Calculated properties

* ThMn12-type YFe12: r²SCAN crystal density 7.35 g/cc, energy above the lowest-energy combination of other phases 33 meV per atom, cohesion energy 4.60 eV per atom, density of states at the Fermi level 0.64 per eV per atom
* orthorhombic Cs3 Ta2 Te6 (Amm2, orthorhombic): r²SCAN crystal density 5.22 g/cc, cohesion energy 3.72 eV per atom, density of states at the Fermi level 0.139 per eV per atom
* orthorhombic Ca2 Hf1 Te4 (Cmmm, orthorhombic): r²SCAN crystal density 5.25 g/cc, energy above the lowest-energy combination of other phases 47 meV per atom, cohesion energy 4.29 eV per atom
* tetragonal Ca3 Mn2 O8 Sr1 (P4mm, tetragonal): r2SCAN+U crystal density 4.46 g/cc, energy above the lowest-energy combination of other phases 13 meV per atom